According to r2SCAN+U, Cu₂CoO₄ (Fd3̄m, No. 227) has an energy above the convex hull of 81 meV/atom, a DOS(EF) of 0.03 per eV per atom, an unrenormalised electronic heat capacity coefficient of 0.42 mJ/(mol K²) and a volumetric mass density of 5.90 g/cm^3.